Simulation summary

Task: estimate the r2SCAN meta-GGA result for SnGa₂In₉ (P4/mmm, No. 123).
Answer: resistivity times mean free path along worst axis 9.69 ×10⁻¹⁶ Ω m²

Q: What does r2SCAN+rVV10 give for P21/c La2Si2O7(001) on Ibam SiSe2(110)?
A: The shortest distance across is 2.75 Å.

Q: What does r2SCAN+rVV10 give for ZnIn2TeS3 (P2/m) (at 300 K)?
A: The median speed (heat carriers along the worst direction) is 1.3 km/s and the median lifetime (heat carriers along the worst direction) is 84 ps.

Task: estimate the r2SCAN+rVV10 result for orthorhombic NbB(001) deposited on monoclinic Ba₂ZnO₃(001) (remark: this method failed a lab check: work of separation).
Answer: work of separation 1.78 J/m²

Q: What does DFT-LDA give for AlCo₂Ta₂ (P4/mbm, No. 127) (+3% (001) biaxial strain, out-of-plane dimension fixed) (remark: doubtful: the k-mesh, or the interpolation on it, may be too coarse)?
A: The density of states within about 0.2 eV of the Fermi level is 0.666 states/eV per atom.

Q: What does r2SCAN meta-GGA give for the (111) surface of R-Nb2O5 (C2/m)?
A: The surface energy is 0.81 J/m2.

Q: What does r2SCAN meta-GGA give for Pd2CuAu (R-3m)?
A: The absorption of a small sphere in water (400 to 700 nm) is 19 μm²/μm³ and the absorption of a small sphere in water (700 to 1350 nm) is 4.3 μm²/μm³.

Task: estimate the r2SCAN meta-GGA result for InZr (I4₁/amd, No. 141).
Answer: mean Bader basin volume (Zr) 18.4 Å³ and mean Bader basin volume (In) 26.5 Å³